Task: estimate the rVV10 result for HfSnPtSe<sub>6</sub> in #146 (+2.4% equibiaxial strain in (0001), other strain components zero) (remark: doubtful: the gap is so narrow that the bands may be crossed or inverted).
Answer: computed band gap 0.12 eV

Task: estimate the r2SCAN result for Mg<sub>3</sub>RhSn<sub>2</sub> in #71 (remark: metallic, and in good metals electrons carry most of the heat).
Answer: bulk over shear modulus 3.34, longitudinal sound speed 4.13 km/s, transverse sound speed 1.91 km/s, mean sound speed 2.15 km/s, Debye temperature 233 K and minimum lattice thermal conductivity 0.59 W/(m K)